Computed values

La3MnFeSb3O14 in #166 was studied in SevenNet-0 (machine-learned potential), where its volume of the conventional unit cell (hexagonal axes, 66 atoms) equals 903.6 Å³.
Within r2SCAN meta-GGA, LaCoSi3 in I4mm is found to have a volume of the conventional unit cell (10 atoms) of 167.4 Å³.
BeInAsTe in #160 was studied in r²SCAN+rVV10, where its volume of the conventional unit cell (hexagonal axes, 12 atoms) equals 305.5 Å³.
NaBaNiSn in #63 was studied in r2SCAN meta-GGA, where its volume of the conventional unit cell (16 atoms) equals 569.3 Å³.